DFT results

| Crystal | Space group | System | Method | Remark | Result |
|---|---|---|---|---|---|
| Sn4CuIr3Ba2 | No. 115 | - | r2SCAN | - | L* 79; color coordinate a* -4; b* value 12; C* (CIELAB color) 12 |
| GaCuP2Se6 | No. 163 | - | rev-vdW-DF2 | - | cell volume per atom 22.5 A^3/atom |
| MoScBiO6 | No. 163 | - | r²SCAN shifted to the HSE06 gap | - | calculated blueshift of the absorption onset from the bandgap 0.68 eV; direct-transition absorption onset at α = 10 × 10⁴ cm⁻¹ 2.95 eV; α at 589 nm (direct transitions only) 0.00 per μm; ideal solar conversion efficiency of a 0.5 micron thick PV cell without phonon-assisted absorption 9.9 % |
| Ta3NdO9 | No. 11 | - | derived from HSE06, and from the study of self-trapping (r²SCAN, with the carrier's self-interaction removed), with any spin-orbit correction | 4f levels left out | calculated conduction band minimum relative to the small hole polaron level, with any spin-orbit correction to Eg 2.29 eV |
| Ti2HfB6 | No. 191 | - | r2SCAN | - | modulus of rigidity 258 GPa; Young's modulus (Y) 579 GPa; Poisson's ratio 0.12; ρ_calc 6.94 g/cm3; bulk modulus of elasticity 255 GPa; universal anisotropy index A^U 0.14 |
| NbLaBaO5 | No. 1 | - | r2SCAN | - | ρ_calc 6.29 g/cm3; decomposition energy (negative if stable) 36 meV atom⁻¹; cohesive energy Ec 6.66 eV/atom |
| Au2Al | Pnma | - | r2SCAN | - | magnetization M 0.00 μB per atom |
| Pt9RhMg2 | No. 123 | - | r2SCAN | - | total DOS at the Fermi energy calculated with SOC 0.89 per eV per atom; cohesive energy including spin-orbit coupling 4.99 eV/atom |
| Rb4PdPtAs2 | C2/m | - | HSE06 | - | magnitude of the largest Pt magnetic moment within atomic spheres 0.27 μ_B; magnitude of the largest As magnetic moment within atomic spheres 0.12 μ_B; magnitude of the largest Pd magnetic moment within atomic spheres 0.11 μ_B |
| black orthorhombic PbCsI3 | - | (001)-plane biaxial strain: -0.5% | r2SCAN | - | E_strain 0.164 meV atom⁻¹; average of the two in-plane principal stresses (tension taken as positive) -0.115 GPa |
| NbScO4 | No. 14 | wavelength: 193 | HSE06 | - | real part of the complex refractive index at 193 nm from HSE06 bands 2.26; Δn at 193 nm (HSE06 bands) 0.320 |
| K2PbNiN6O12 | No. 202 | - | r²SCAN+U shifted to the HSE06 gap | - | direct-transition absorption onset at α = 10 × 10⁴ cm⁻¹ 4.91 eV; α at 589 nm (direct transitions only) 0.00 per μm; ideal solar conversion efficiency of a 0.5 micron thick PV cell without phonon-assisted absorption 1.9 % |
| InIr2Zr | No. 123 | - | vdW-DF3-opt1 | - | density of states within about 0.2 eV of the Fermi energy 0.372 states/eV per atom |
| InCs4Br7 | No. 5 | - | r²SCAN+rVV10 | - | formation enthalpy -1.68 eV/atom |
| PdPr2BaO5 | No. 127 | calculated at 300 K | r2SCAN | - | median mean free path of heat carriers 7.2 nm; κ-weighted median phonon speed 2.4 km/s; median τ of heat-carrying phonons 4.1 ps |
| Rb2AsBr5 | No. 107 | - | r²SCAN+rVV10 shifted to the HSE06 gap | - | refractive index n (λ → ∞) 1.97; clamped-ion dielectric permittivity ε(∞) 3.88; index of refraction at 589 nm 2.07; long-wavelength birefringence 0.230; double refraction for 589 nm light 0.299; reciprocal dispersive power 12 |
| RhLiKF5 | No. 15 | - | HSE06 | - | calculated band gap Eg 3.54 eV |
| ZrAc3K3S8 | No. 166 | - | r²SCAN+rVV10 | - | Vzz at the K nucleus -1.30 ×10²¹ V/m²; K-site field-gradient asymmetry parameter 0.57; magnitude of the K quadrupole coupling constant 1.89 MHz; highest K NQR frequency 0.997 MHz; Vzz at the Ac nucleus 23.1 ×10²¹ V/m²; Ac-site field-gradient asymmetry parameter 0.27 |
| CaHfTiPt2 | I-4m2 | - | HSE06 | - | lowest optical phonon frequency at Γ (imaginary shown as negative) 100.2 cm^-1 |
| GaSrBaGeN | No. 11 | calculated at 300 K | r²SCAN+rVV10 | - | median group velocity of heat-carrying phonons along the direction of highest thermal conductivity 1.6 km/s; median relaxation time τ of the heat carriers in the direction of maximum thermal conductivity 11 ps |
| Mg3NbN3F | R3m | - | r2SCAN | - | chroma 9; CIE L* 51; a* (redness/greenness) -4; CIELAB yellow-blue coordinate b* -9; solar absorptivity of a planar surface 77 %; visible light transmission (VLT) at 10 nm film thickness 82 % |
| PaPbNS2 | No. 129 | - | r²SCAN+rVV10 | - | n-type DOS effective mass 2.2 m0; effective density of states for electrons at room temperature 8.3e+19 per cm³; ΔE to next CB 0.25 eV; mh* 1.2 m0; hole DOS effective mass 3.2 m0; effective DOS Nv (T = 300 K) 1.4e+20 per cm³ |
| C15H17AgN2O2S | No. 2 | - | r²SCAN+rVV10 | - | Vzz at the S nucleus 2.01 ×10²¹ V/m²; S-site field-gradient asymmetry parameter 0.31; magnitude of the S quadrupole coupling constant 3.37 MHz; highest S NQR frequency 1.71 MHz |
| Zn6IrCa2 | No. 164 | - | MACE-MPA-0 (machine-learned potential) | - | formation enthalpy -0.30 eV/atom |